Computed values

DFT-r2SCAN run on Ba₂Sr₃Ga₂ (#12) finished: elastic tensor component C44 = 9.7 GPa, elastic tensor component C55 = 6.3 GPa, elastic tensor component C66 = 8.1 GPa, elastic tensor component C15 = 0.0 GPa, elastic tensor component C25 = -1.4 GPa, elastic tensor component C35 = 3.6 GPa
DFT-HSE06 run on zinc blende indium phosphide, nitrogen-hydrogen pair (N_P–Hᵢ) finished: μ_spin(q = +1) = 0 Bohr magnetons, μ_spin(q = 0) = 1 Bohr magnetons
r2SCAN+rVV10 run on C₈H₁₂B₂N₄O₅ (#18) finished: electric field gradient (EFG) Vzz at boron nuclei = 2.94 ×10²¹ V/m², B-site field-gradient asymmetry parameter = 0.20, abs(CQ) for B = 2.88 MHz, highest pure quadrupole resonance frequency of boron = 1.45 MHz
SevenNet-l3i5 (machine-learned potential) run on D03 trimanganese silicide, substitutional palladium on the silicon site, 1 in every 8 substituted (remark: doubtful: the cells may differ in a second way, such as a distortion that only some of them made, so their differences needn't come from the stated change) finished: ΔE_sub = 2.30 eV
DFT-r2SCAN run on TiPd₁₄Sn (#123) finished: mean Bader charge on titanium atoms = 1.61 e, mean Bader charge on palladium atoms = -0.18 e, mean Bader charge on tin atoms = 0.94 e
r2SCAN+U run on NaV₆O₁₁ (#36) finished: hole effective mass along the a axis = 3.6 m_e, hole eff. mass (b direction) = 5.2 m_e, c-axis hole effective mass = 22 m_e
DFT-r2SCAN run on La₂Au₄GaSn₃ (#115) finished: electronic DOS at the Fermi energy = 0.36 per eV per atom
r2SCAN+rVV10 run on Y₈AuSb₃Te₄ (#166) finished: worst-axis resistivity scaling figure of merit ρ0 × λ = 41.9 ×10⁻¹⁶ Ω m², spin polarisation of the current = 8 %
DFT-r2SCAN run on Ca₁₀Sn₆F (#121) finished: mean Bader charge on calcium atoms = 1.36 e, mean Bader charge on tin atoms = -2.11 e, mean Bader charge on fluorine atoms = -0.92 e
DFT-r2SCAN run on glassy Ge₂₇As₁₀Te₂₄Se₃₉ (remark: a learned potential made the glass) finished: zero-frequency dielectric constant = 12.9
PBEsol+SOC run on ordered Mo₀.₂₅W₀.₇₅O₂ (#221) (remark: doubtful: a missing or small moment may come from starting with too little spin, or none) finished: total magnetic moment per atom = 0.00 Bohr magnetons per atom
r2SCAN+rVV10+SOC run on Pb₅SnS₆ (#12), neutral interstitial tin, 36-atom cell, μi = μi(pure element) (remark: doubtful: it includes the strain energy of another functional's geometry) finished: E_f = 2.11 eV